Computed values

Calculations on Ge0.31Si0.07S0.62 glass with a learned potential yield a density of 2.709 g/cm³, a number density of 36.783 atoms/nm³ and a mean coordination of 2.711.
Calculations on Al4ZnCa3O10 (Pca2_1, no. 29) with r2SCAN yield a share of the positive part of the expansion at 300 K that modes with a negative Grüneisen parameter cancel, by r2SCAN of 0.00 %, a mean linear thermal expansion at 300 K in the full quasi-harmonic approximation by r2SCAN of 7.7 10⁻⁶/K and a mismatch between 5 × 10⁻⁶/K and the mean linear thermal expansion from 300 to 1000 K by r2SCAN of 4.07 10⁻⁶/K.